{"formula": "Mg2Rh5Si2As", "sg": "P4/mbm", "xc": "r²SCAN", "number of electrons in occupied 4d states per Rh atom": 8.5, "normalized first moment of the occupied Rh 4d projected density of states about EF [eV]": -3.03, "number of electrons in occupied 3p states per Si atom": 2.8, "normalized first moment of the occupied Si 3p projected density of states about EF [eV]": -4.91, "number of electrons in occupied 4s states per As atom": 1.6, "normalized first moment of the occupied As 4s projected density of states about EF [eV]": -12.11}
{"formula": "Li3Pd3Zn2", "sg": "R3m", "xc": "r²SCAN", "number of electrons in occupied 4d states per Pd atom": 9.6, "normalized first moment of the occupied Pd 4d projected density of states about EF [eV]": -2.95, "number of electrons in occupied 3d states per Zn atom": 10, "normalized first moment of the occupied Zn 3d projected density of states about EF [eV]": -7.21}
{"formula": "Ti2FeNi", "sg": "P4/mmm", "xc": "r²SCAN", "number of electrons in occupied 3d states per Ti atom": 2.9, "normalized first moment of the occupied Ti 3d projected density of states about EF [eV]": -2.31, "number of electrons in occupied 3d states per Fe atom": 6.9, "normalized first moment of the occupied Fe 3d projected density of states about EF [eV]": -2.14, "number of electrons in occupied 3d states per Ni atom": 8.8, "normalized first moment of the occupied Ni 3d projected density of states about EF [eV]": -2.54}
{"formula": "C18H15AgN4O4", "sg": "P-1", "xc": "r²SCAN+rVV10", "number of electrons in occupied 4d states per Ag atom": 9.8, "occupied Ag 4d band center relative to the valence band maximum [eV]": -1.85, "number of electrons in occupied 2p states per C atom": 2.7, "occupied C 2p band center relative to the valence band maximum [eV]": -5.52, "number of electrons in occupied 2p states per O atom": 4.7, "occupied O 2p band center relative to the valence band maximum [eV]": -3.87}
{"formula": "SrBiPtO6", "sg": "P312", "xc": "r²SCAN", "number of electrons in occupied 2p states per O atom": 4.9, "normalized first moment of the occupied O 2p projected density of states about EF [eV]": -2.74}
{"formula": "La4N2Te3", "sg": "Pnma", "xc": "r²SCAN+rVV10", "number of electrons in occupied 5d states per La atom": 1.7, "occupied La 5d band center relative to the valence band maximum [eV]": -2.73, "number of electrons in occupied 4f states per La atom": 0.2, "occupied La 4f band center relative to the valence band maximum [eV]": -1.81, "number of electrons in occupied 2p states per N atom": 3.8, "occupied N 2p band center relative to the valence band maximum [eV]": -2.15}
{"formula": "Y2InAs", "sg": "R-3m", "xc": "r²SCAN+rVV10", "number of electrons in occupied 4d states per Y atom": 2.0, "number of electrons in occupied 5s states per In atom": 1.3, "normalized first moment of the occupied In 5s projected density of states about EF [eV]": -5.18, "number of electrons in occupied 5p states per In atom": 2.2, "normalized first moment of the occupied In 5p projected density of states about EF [eV]": -1.30, "number of electrons in occupied 4s states per As atom": 1.5}
{"formula": "InAlF4", "sg": "P4/mmm", "xc": "r²SCAN", "number of electrons in occupied 2p states per F atom": 5.7, "occupied F 2p band center relative to the valence band maximum [eV]": -4.18}
{"formula": "Ca3Ni6SiB2", "sg": "R-3m", "xc": "r²SCAN", "number of electrons in occupied 3d states per Ni atom": 8.9, "normalized first moment of the occupied Ni 3d projected density of states about EF [eV]": -2.27, "number of electrons in occupied 3p states per Si atom": 3.7, "normalized first moment of the occupied Si 3p projected density of states about EF [eV]": -3.05, "number of electrons in occupied 2p states per B atom": 2.9, "normalized first moment of the occupied B 2p projected density of states about EF [eV]": -4.28}
{"formula": "PaCr2B6", "sg": "Immm", "xc": "r²SCAN", "number of electrons in occupied 6d states per Pa atom": 2.6, "normalized first moment of the occupied Pa 6d projected density of states about EF [eV]": -4.76, "number of electrons in occupied 5f states per Pa atom": 1.8, "normalized first moment of the occupied Pa 5f projected density of states about EF [eV]": -1.61, "number of electrons in occupied 3d states per Cr atom": 5.1, "normalized first moment of the occupied Cr 3d projected density of states about EF [eV]": -2.97}
{"formula": "CaAg4Sb2", "sg": "R-3m", "xc": "r²SCAN", "number of electrons in occupied 4d states per Ag atom": 9.9, "normalized first moment of the occupied Ag 4d projected density of states about EF [eV]": -5.12, "number of electrons in occupied 5s states per Sb atom": 1.8, "normalized first moment of the occupied Sb 5s projected density of states about EF [eV]": -9.81, "number of electrons in occupied 5p states per Sb atom": 4.4, "normalized first moment of the occupied Sb 5p projected density of states about EF [eV]": -2.97}
{"formula": "C6H10N3O11P2Tb", "sg": "C2/c", "xc": "r²SCAN+rVV10", "number of electrons in occupied 5d states per Tb atom": 1.2, "occupied Tb 5d band center relative to the valence band maximum [eV]": -4.04, "number of electrons in occupied 2p states per C atom": 2.6, "occupied C 2p band center relative to the valence band maximum [eV]": -5.25, "number of electrons in occupied 3p states per P atom": 1.3, "occupied P 3p band center relative to the valence band maximum [eV]": -5.23}
{"formula": "cristobalite-type BPO4", "sg": "I-4", "xc": "r²SCAN", "number of electrons in occupied 2p states per B atom": 1.1, "occupied B 2p band center relative to the valence band maximum [eV]": -6.25, "number of electrons in occupied 3p states per P atom": 1.1, "occupied P 3p band center relative to the valence band maximum [eV]": -5.55, "number of electrons in occupied 2p states per O atom": 5.0, "occupied O 2p band center relative to the valence band maximum [eV]": -2.79}
{"formula": "GaAl7O12", "sg": "R-3", "xc": "r²SCAN", "number of electrons in occupied 4s states per Ga atom": 0.5, "occupied Ga 4s band center relative to the valence band maximum [eV]": -5.77, "number of electrons in occupied 4p states per Ga atom": 0.8, "occupied Ga 4p band center relative to the valence band maximum [eV]": -3.72, "number of electrons in occupied 3p states per Al atom": 0.7, "occupied Al 3p band center relative to the valence band maximum [eV]": -3.64}
{"formula": "C5H6N4OS", "sg": "C2/c", "xc": "r²SCAN+rVV10", "number of electrons in occupied 2p states per C atom": 2.3, "occupied C 2p band center relative to the valence band maximum [eV]": -6.05, "number of electrons in occupied 1s states per H atom": 0.5, "occupied H 1s band center relative to the valence band maximum [eV]": -7.45, "number of electrons in occupied 2p states per O atom": 5.0, "occupied O 2p band center relative to the valence band maximum [eV]": -4.41}
{"formula": "LaRhAu", "sg": "P2_1/c", "xc": "r²SCAN", "number of electrons in occupied 5d states per La atom": 2.1, "normalized first moment of the occupied La 5d projected density of states about EF [eV]": -2.56, "number of electrons in occupied 4f states per La atom": 0.2, "normalized first moment of the occupied La 4f projected density of states about EF [eV]": -1.93, "number of electrons in occupied 4d states per Rh atom": 8.4, "normalized first moment of the occupied Rh 4d projected density of states about EF [eV]": -2.08}